| compound | symmetry | case | experiment | method | remark | result |
|---|---|---|---|---|---|---|
| monoclinic Y3NiSn3 | C2/m | - | - | r²SCAN+rVV10 | - | crystal density 6.69 g/cc; formation energy with respect to competing phases 16 meV per atom; cohesive energy of the solid 4.86 eV per atom; DOS(EF) 0.50 per eV per atom |
| HfMnZn2 | P3m1 | - | - | r2SCAN | - | formation energy with respect to competing phases 75 meV per atom; cohesive energy of the solid 3.29 eV per atom; DOS(EF) 0.52 per eV per atom |
| orthorhombic barium hexafluorohafnate | Cmme | S_F, 8m site at (0, 0.07, 0.16) | - | r²SCAN with HSE06 band edges | further charges may be stable | transition level (+3/+1) above Ev 3.51 eV; transition level (+3/+1) below Ec 6.02 eV; donor level (+1/0) above Ev 4.09 eV; donor ionization energy (+1/0) 5.44 eV; acceptor ionization energy (0/-1) 4.62 eV; acceptor level (0/-1) below Ec 4.91 eV |
| trigonal HgAs2O6 | P-31m | - | - | r2SCAN | - | main component Vzz of the EFG tensor at As 1.85 ×10²¹ V/m²; asymmetry parameter η of the As EFG tensor 0.00; size of the As NMR quadrupolar coupling CQ 13.9 MHz; maximum arsenic nuclear quadrupole resonance (NQR) frequency 6.94 MHz; main component Vzz of the EFG tensor at O -12.8 ×10²¹ V/m²; asymmetry parameter η of the O EFG tensor 0.53 |
| ScCuZn3 | P21/m | - | - | r2SCAN | - | reflectivity (450 nm) 46 %; reflectivity (550 nm) 54 %; reflectivity (633 nm) 61 %; reflectivity (650 nm) 63 % |
| CoPd2S2 | Ibam | - | - | r2SCAN | - | magnetic moment per atom 0.00 μB/atom |
| Ge29Sb34Te37 glass | - | - | - | r²SCAN+rVV10 | a learned potential made the glass | volumetric mass density 5.77 g/cc |
| Ga5As3Se3 | Pmm2 | Se vacancy, site 1b at 0 0.5 0.76, in the growth that favours it most | - | r²SCAN+rVV10 with HSE06 band edges | - | formation energy E_f of the defect with charge +2 for a Fermi level at the top of the valence band 1.31 eV; formation energy E_f of the defect with charge +1 for a Fermi level at the top of the valence band 1.53 eV; formation energy E_f of the defect with charge 0 for a Fermi level at the top of the valence band 1.12 eV; formation energy E_f of the defect with charge -1 for a Fermi level at the top of the valence band 2.24 eV; formation energy E_f of the defect with charge -2 for a Fermi level at the top of the valence band 3.76 eV |
| orthorhombic K2EuMgSb2 | Pmc21 | - | - | r²SCAN+rVV10 | - | formation energy from the elements -0.84 eV per atom |
| orthorhombic Sr2PdO4 | Pbam | - | - | r2SCAN | - | rate of change of the band gap with pressure 7.2 meV/GPa; computed volume deformation potential of the band gap aV -0.75 eV; computed V(∂Eg^dir/∂V) -1.32 eV; bulk modulus 105 GPa |
| triclinic C38H38O4 | P-1 | - | - | r²SCAN+rVV10 | - | V/N 8.9 A^3/atom |
| SiS2 | P21/c | - | SiS2 (Ibam): cohesive energy 4.21 eV per atom (heats of formation); SiS2 (orthorhombic, Ibam): density 2.02 g/cm³ | r²SCAN+rVV10 | - | crystal density 2.09 g/cc; formation energy with respect to competing phases -457 meV per atom; cohesive energy of the solid 4.41 eV per atom |
| triclinic BaPd(IO3)4 | P1 | - | - | HSE06 | - | electronic part of the relative permittivity (εel) 3.60; optical refractive index 1.90; linear birefringence 0.273; normal-incidence reflectivity from ε∞ 0.096; electronic polarisability 33.7 Å³ per formula unit |
| orthorhombic K2ThTe3O12 | Pnma | - | - | r2SCAN | - | E above hull 0.0 meV per atom; cohesive energy of the solid 4.52 eV per atom; crystal density 5.56 g/cc; energy of formation including the spin-orbit interaction -1.810 eV per atom |
| trigonal ordered GaTe0.5Se0.5 | P3m1 | V_Ga[0] (site 6 of 6), periodic cell with 36 atoms | - | r²SCAN+D3(BJ) | - | average outward relaxation of the first-neighbor shell around the defect -0.644 Å; largest displacement of a host atom 1.617 Å |
| tetragonal Ir5Al | P4/mmm | - | - | PET-OMat-S (machine-learned potential) | - | lowest zone-center optical phonon frequency (negative if imaginary) 71.88 cm^-1 |
| zinc silicon arsenide (100) [I-42d] on a calcium zirconate (010) [Pnma] substrate | - | - | - | r²SCAN+rVV10 | - | work of separation 0.69 J/m²; shortest nearest-neighbor distance across the interface 1.90 Å; interface dipole potential 2.76 eV |
| InSi5 | P4/mmm | - | - | HSE06 | - | formation energy from the elements 0.55 eV per atom |
| orthorhombic Y3CuZn2 | Cmmm | - | - | r2SCAN | - | plasma energy ħω_p 3.97 eV; Fermi velocity vF (rms) 4.07 ×10⁵ m/s; ρ0λ product 13.5 ×10⁻¹⁶ Ω m²; lowest plasma frequency ωp 3.75 eV; Drude plasma energy (maximum over directions) 4.16 eV; best-axis ρλ 12.5 ×10⁻¹⁶ Ω m² |
| double perovskite Sr2EuSbO6 | - | - | - | r2SCAN | - | elastic modulus c44 70.4 GPa; elastic modulus c55 60.6 GPa; elastic modulus c66 70.9 GPa; elastic modulus c15 1.2 GPa; elastic modulus c25 -5.1 GPa; elastic modulus c35 4.9 GPa |
| tetragonal Nb4Rh4Ga2BiSb | I-4 | using the Nb4Co4Ga2BiSb cell parameters | - | HSEsol | - | computed minimum vertical band gap 0.936 eV |
| orthorhombic OsGa2 | Fddd | - | - | PBEsol | - | cell parameter a 4.713 Å; b lattice parameter 8.212 Å; unit cell dimension c 8.698 Å; crystal density 13.01 g/cc; average nearest-neighbor distance 2.565 Å |
| HfGe | Fm-3m | - | - | r2SCAN | - | elastic modulus c11 279 GPa; elastic modulus c12 43.5 GPa; elastic modulus c44 35.0 GPa |
| tetragonal Ta4WRu3 | I4/mmm | - | - | r2SCAN | - | N_5d(EF) of Ta in states/(eV·Ta atom) 0.64; N_5d(EF) of W in states/(eV·W atom) 0.17; N_4d(EF) of Ru in states/(eV·Ru atom) 0.74 |
| triclinic Cu3ZnV4O14 | P1 | gap: HSE06, wavelength: 589, thickness: 500 | - | r²SCAN+U with independent particles and HSE06's gap, where absorption reaches 1 per μm | by direct transitions alone, 0.30 eV above the indirect gap | E(α = 1 μm⁻¹) 3.65 eV |
| P63/mmc VP(10-10) on Pna21 MgSiN2(100) | - | - | - | r²SCAN+rVV10 | - | shortest nearest-neighbor distance across the interface 1.86 Å; interface dipole potential 0.90 eV |
| monoclinic C15H13F | Cc | V_C, 4a site at x = 0.05, y = 0.09, z = 0.11, in equilibrium with the competing phases the host would decompose into | - | r²SCAN+rVV10 with HSE06 band edges | - | defect formation energy at mid-gap 0.69 eV |
| zinc-blende CdSe | F-43m | - | CdSe (α, P63mc): formation enthalpy -147.7 kJ/mol (298.15 K, second-law evaluation, Knudsen effusion vapour pressure) | HSE06+D3 | - | formation energy from the elements -0.69 eV per atom |
| triclinic C10H10Cl6OZr | P-1 | - | - | r²SCAN+rVV10 | - | number of electrons in occupied 4d states per Zr atom 2.0; normalized first moment of the occupied Zr 4d projected density of states about the VBM -2.66 eV; number of electrons in occupied 1s states per H atom 0.7; normalized first moment of the occupied H 1s projected density of states about the VBM -4.97 eV; number of electrons in occupied 2p states per C atom 2.8; normalized first moment of the occupied C 2p projected density of states about the VBM -4.18 eV |
| tetragonal CuInCl4 | I-4 | - | - | r²SCAN+rVV10 | - | shortest Cu–Cl distance 2.30 Å; shortest In–Cl distance 2.39 Å |
| trigonal BiPtGaO6 | P-31c | - | - | r2SCAN | - | K0 151 GPa |
| tetragonal Ca2Cu3Ga5 | P-4m2 | - | - | r2SCAN | - | L* value 84; CIELAB a* (+ red, − green) 1; color parameter b* 1; C*ab 1 |